First-principles data

Within DFT-r2SCAN, monoclinic PrTaO$_{4}$ (P2$_{1}$/c) (calculated at 300 K) is found to have a heat-carrier mean free path (median) of 9.6 nm, a median v$_{g}$ of heat-carrying phonons of 2.5 km s⁻¹ and a median lifetime of heat-carrying phonons of 3.7 ps.

Within DFT-r2SCAN, orthorhombic Ca$_{2}$ZnAs$_{2}$ (Cmc2$_{1}$) (calculated at 600 K) is found to have a heat-carrier mean free path (median) of 10 nm, a median v$_{g}$ of heat-carrying phonons of 2.4 km s⁻¹ and a median lifetime of heat-carrying phonons of 3.7 ps.

chalcopyrite In$_{0.5}$Ga$_{0.5}$Sb (calculated at 600 K) was studied in r²SCAN+rVV10, where its heat-carrier mean free path (median) equals 170 nm, its median v$_{g}$ of heat-carrying phonons equals 2.1 km s⁻¹ and its median lifetime of heat-carrying phonons equals 76 ps.

Within DFT-r2SCAN, monoclinic Al$_{4}$SnS$_{7}$ (Pc) (calculated at 600 K) is found to have a heat-carrier mean free path (median) of 19 nm, a median v$_{g}$ of heat-carrying phonons of 2.3 km s⁻¹ and a median lifetime of heat-carrying phonons of 8.0 ps.

Within DFT-r2SCAN, Fe2Al3Si3 (P21/c) (at 600 K) is found to have a heat-carrier mean free path (median) of 18 nm, a median v$_{g}$ of heat-carrying phonons of 4.2 km s⁻¹ and a median lifetime of heat-carrying phonons of 3.6 ps.

Within r²SCAN+rVV10, rhombohedral TlNdSe$_{2}$ (R$\bar{3}$m) (calculated at 300 K) is found to have a heat-carrier mean free path (median) of 8.0 nm, a median v$_{g}$ of heat-carrying phonons of 1.6 km s⁻¹ and a median lifetime of heat-carrying phonons of 6.5 ps.

triclinic RuP$_{3}$ (P$\bar{1}$) (calculated at 600 K) was studied in DFT-r2SCAN, where its heat-carrier mean free path (median) equals 63 nm, its median v$_{g}$ of heat-carrying phonons equals 4.3 km s⁻¹ and its median lifetime of heat-carrying phonons equals 13 ps.

Within DFT-r2SCAN, AgAuS4 (P2/c) (at 600 K) is found to have a heat-carrier mean free path (median) of 21 nm, a median v$_{g}$ of heat-carrying phonons of 1.7 km s⁻¹ and a median lifetime of heat-carrying phonons of 12 ps.

Within r²SCAN+rVV10, triclinic V$_{2}$P$_{4}$S$_{13}$ (P$\bar{1}$) (calculated at 300 K) is found to have a heat-carrier mean free path (median) of 32 nm, a median v$_{g}$ of heat-carrying phonons of 2.1 km s⁻¹ and a median lifetime of heat-carrying phonons of 14 ps.

skutterudite Sn$_{3}$Ir$_{2}$Se$_{3}$ (calculated at 300 K) was studied in DFT-r2SCAN, where its heat-carrier mean free path (median) equals 170 nm, its median v$_{g}$ of heat-carrying phonons equals 2.4 km s⁻¹ and its median lifetime of heat-carrying phonons equals 68 ps.

Within r²SCAN+U, monoclinic Ag$_{2}$Ni$_{3}$F$_{8}$ (C2/m) (calculated at 300 K) is found to have a heat-carrier mean free path (median) of 15 nm, a median v$_{g}$ of heat-carrying phonons of 1.8 km s⁻¹ and a median lifetime of heat-carrying phonons of 7.6 ps.

Within r²SCAN+rVV10, orthorhombic Al$_{3}$Te$_{3}$I (Pnma) (calculated at 600 K) is found to have a heat-carrier mean free path (median) of 10 nm, a median v$_{g}$ of heat-carrying phonons of 1.3 km s⁻¹ and a median lifetime of heat-carrying phonons of 7.2 ps.

Within r²SCAN+rVV10, rhombohedral GeSe (R$\bar{3}$m) (calculated at 300 K) is found to have a heat-carrier mean free path (median) of 35 nm, a median v$_{g}$ of heat-carrying phonons of 2.0 km s⁻¹ and a median lifetime of heat-carrying phonons of 16 ps.

Within r²SCAN+rVV10, monoclinic Bi$_{2}$Te$_{2}$S (P2$_{1}$/m) (calculated at 300 K) is found to have a heat-carrier mean free path (median) of 3.8 nm, a median v$_{g}$ of heat-carrying phonons of 1.2 km s⁻¹ and a median lifetime of heat-carrying phonons of 3.4 ps.

Within r²SCAN+rVV10, rhombohedral K$_{4}$HgP$_{2}$ (R$\bar{3}$m) (calculated at 300 K) is found to have a heat-carrier mean free path (median) of 30 nm, a median v$_{g}$ of heat-carrying phonons of 1.7 km s⁻¹ and a median lifetime of heat-carrying phonons of 15 ps.

CsO2Sm (P63/mmc, hexagonal) (at 600 K) was studied in DFT-r2SCAN, where its heat-carrier mean free path (median) equals 8.3 nm, its median v$_{g}$ of heat-carrying phonons equals 2.4 km s⁻¹ and its median lifetime of heat-carrying phonons equals 3.7 ps.

Ti3SnO8 (P2) (at 600 K) was studied in DFT-r2SCAN, where its heat-carrier mean free path (median) equals 16 nm, its median v$_{g}$ of heat-carrying phonons equals 3.8 km s⁻¹ and its median lifetime of heat-carrying phonons equals 3.4 ps.

Within DFT-r2SCAN, La2MgPtO6 (P21/c) (at 600 K) is found to have a heat-carrier mean free path (median) of 24 nm, a median v$_{g}$ of heat-carrying phonons of 2.8 km s⁻¹ and a median lifetime of heat-carrying phonons of 7.0 ps.

orthorhombic CsYZnSe$_{3}$ (Cmcm) (calculated at 600 K) was studied in r²SCAN+rVV10, where its heat-carrier mean free path (median) equals 5.6 nm, its median v$_{g}$ of heat-carrying phonons equals 1.5 km s⁻¹ and its median lifetime of heat-carrying phonons equals 3.9 ps.

Within r²SCAN+rVV10, monoclinic Ge$_{3}$SeS$_{2}$ (P2$_{1}$/m) (calculated at 300 K) is found to have a heat-carrier mean free path (median) of 10 nm, a median v$_{g}$ of heat-carrying phonons of 1.7 km s⁻¹ and a median lifetime of heat-carrying phonons of 5.5 ps.

Within DFT-r2SCAN, orthorhombic BaMg$_{5}$Si$_{3}$ (Cmcm) (calculated at 300 K) is found to have a heat-carrier mean free path (median) of 9.3 nm, a median v$_{g}$ of heat-carrying phonons of 2.5 km s⁻¹ and a median lifetime of heat-carrying phonons of 5.5 ps.

tetragonal NaMgSb (P4/nmm) (calculated at 300 K) was studied in r²SCAN+rVV10, where its heat-carrier mean free path (median) equals 21 nm, its median v$_{g}$ of heat-carrying phonons equals 2.2 km s⁻¹ and its median lifetime of heat-carrying phonons equals 9.4 ps.

AgPdF3 (P21/m) (at 300 K) was studied in DFT-r2SCAN, where its heat-carrier mean free path (median) equals 3.1 nm, its median v$_{g}$ of heat-carrying phonons equals 1.8 km s⁻¹ and its median lifetime of heat-carrying phonons equals 2.0 ps.

CaMnP2O7 (P-1) (at 300 K) was studied in r²SCAN+U, where its heat-carrier mean free path (median) equals 7.9 nm, its median v$_{g}$ of heat-carrying phonons equals 2.9 km s⁻¹ and its median lifetime of heat-carrying phonons equals 2.6 ps.

triclinic Gd$_{2}$NBr$_{3}$ (P$\bar{1}$) (calculated at 300 K) was studied in r²SCAN+rVV10, where its heat-carrier mean free path (median) equals 12 nm, its median v$_{g}$ of heat-carrying phonons equals 1.9 km s⁻¹ and its median lifetime of heat-carrying phonons equals 6.4 ps.

rock-salt ScSe (calculated at 300 K) was studied in DFT-r2SCAN, where its heat-carrier mean free path (median) equals 17 nm, its median v$_{g}$ of heat-carrying phonons equals 3.0 km s⁻¹ and its median lifetime of heat-carrying phonons equals 4.5 ps.

Within DFT-r2SCAN, CaZn(CO3)2 (R-3) (at 300 K) is found to have a heat-carrier mean free path (median) of 15 nm, a median v$_{g}$ of heat-carrying phonons of 3.4 km s⁻¹ and a median lifetime of heat-carrying phonons of 3.6 ps.

Within r²SCAN+U, triclinic ZnCo$_{2}$SbO$_{6}$ (P1) (calculated at 600 K) is found to have a heat-carrier mean free path (median) of 15 nm, a median v$_{g}$ of heat-carrying phonons of 3.3 km s⁻¹ and a median lifetime of heat-carrying phonons of 4.1 ps.

ilmenite NaBiO3 (R-3) (at 300 K) was studied in DFT-r2SCAN, where its heat-carrier mean free path (median) equals 33 nm, its median v$_{g}$ of heat-carrying phonons equals 2.4 km s⁻¹ and its median lifetime of heat-carrying phonons equals 14 ps.

aluminogermanate sodalite Na$_{4}$Al$_{3}$Ge$_{3}$O$_{12}$I (calculated at 300 K) was studied in DFT-r2SCAN, where its heat-carrier mean free path (median) equals 71 nm, its median v$_{g}$ of heat-carrying phonons equals 2.2 km s⁻¹ and its median lifetime of heat-carrying phonons equals 19 ps.

LaAl(BO3)2 (R-3) (at 600 K) was studied in DFT-r2SCAN, where its heat-carrier mean free path (median) equals 3.4 nm, its median v$_{g}$ of heat-carrying phonons equals 3.2 km s⁻¹ and its median lifetime of heat-carrying phonons equals 1.5 ps.

Cd3PCl3 (P-3m1) (at 300 K) was studied in r²SCAN+rVV10, where its heat-carrier mean free path (median) equals 12 nm, its median v$_{g}$ of heat-carrying phonons equals 1.5 km s⁻¹ and its median lifetime of heat-carrying phonons equals 6.7 ps.